DFT results

Crystal; Symmetry; Case; Method; Magnetic moment per atom [μB per atom]
monoclinic Pa2CuTl2S6; C2/m; -; r²SCAN+rVV10; 0.09
rhombohedral Th2GeTe; R-3m; -; r²SCAN+rVV10; 0.00
orthorhombic Yb2CaO4; Pnma; -; r²SCAN; 0.29
monoclinic Bi5Sn2In5; C2/m; -; r²SCAN+rVV10; 0.00
cubic InV2Ta; Pm-3m; -; r²SCAN; 0.00
Y5CuS4; C2/m; -; HSE; 0.00
Tl3AlSi2Te6; P-31c; -; r²SCAN+rVV10; 0.00
SrLaFeMoO6; P-42c; -; r²SCAN+U; 0.00
Rb2BeSiO4; P63mc; -; r²SCAN; 0.00
triclinic ZrHf15O32; P1; -; r²SCAN; 0.00
tetragonal CuCoLa2Mg; P4/mmm; using the MgLa2CoAg cell parameters; r²SCAN; 0.00
monoclinic WO2; -; -; PBE+D3; 0.00
tetragonal RuTlO4; P42/mmc; -; r²SCAN; 0.00
rhombohedral SnMnNa2I6; R3; -; r²SCAN; 0.50
tetragonal V2TaHfGe2; P4mm; -; r²SCAN; 0.00
tetragonal Cr2PbBaO5; P4/mmm; -; r²SCAN+U; 0.00